[GGA-PBEsol] Th2Al2C3 in C2/m: ω_p,min over all directions = 1.77 eV, plasma frequency maximized over polarization directions = 2.59 eV, r.m.s. velocity on the Fermi surface = 3.37 10⁵ m/s, ρλ figure of merit = 39.5 10⁻¹⁶ Ω m², ρ × λ (best axis) = 28.1 10⁻¹⁶ Ω m², ρλ along the worst axis = 61.7 10⁻¹⁶ Ω m²
[r²SCAN] B₂CTi₂ in R-3m, No. 166: ω_p,min over all directions = 3.72 eV, plasma frequency maximized over polarization directions = 4.03 eV, r.m.s. velocity on the Fermi surface = 7.10 10⁵ m/s, ρλ figure of merit = 24.7 10⁻¹⁶ Ω m², ρ × λ (best axis) = 23.0 10⁻¹⁶ Ω m², ρλ along the worst axis = 25.7 10⁻¹⁶ Ω m²
[r²SCAN] AuNa₂ in I4/mcm, No. 140: ω_p,min over all directions = 4.36 eV, plasma frequency maximized over polarization directions = 7.83 eV, r.m.s. velocity on the Fermi surface = 10.47 10⁵ m/s, ρλ figure of merit = 16.2 10⁻¹⁶ Ω m², ρ × λ (best axis) = 9.7 10⁻¹⁶ Ω m², ρλ along the worst axis = 24.6 10⁻¹⁶ Ω m²
[r²SCAN+rVV10] Ba₄CdSn₆ in P-6m2, No. 187: ω_p,min over all directions = 0.77 eV, ω_p,max = 2.67 eV, r.m.s. velocity on the Fermi surface = 3.29 10⁵ m/s, ρλ figure of merit = 64.0 10⁻¹⁶ Ω m², ρ × λ (best axis) = 26.0 10⁻¹⁶ Ω m², ρλ along the worst axis = 239.6 10⁻¹⁶ Ω m²
[r²SCAN] hexagonal yttrium disilicide: ω_p,min over all directions = 5.30 eV, plasma frequency maximized over polarization directions = 7.82 eV, r.m.s. velocity on the Fermi surface = 7.71 10⁵ m/s, ρλ figure of merit = 8.1 10⁻¹⁶ Ω m², ρ × λ (best axis) = 6.8 10⁻¹⁶ Ω m², ρλ along the worst axis = 12.9 10⁻¹⁶ Ω m²
[GGA-PBE] BNb₂P in P6₃/mmc, No. 194: ω_p,min over all directions = 2.88 eV, plasma frequency maximized over polarization directions = 4.16 eV, r.m.s. velocity on the Fermi surface = 4.48 10⁵ m/s, ρλ figure of merit = 20.7 10⁻¹⁶ Ω m², ρ × λ (best axis) = 14.8 10⁻¹⁶ Ω m², ρλ along the worst axis = 25.8 10⁻¹⁶ Ω m²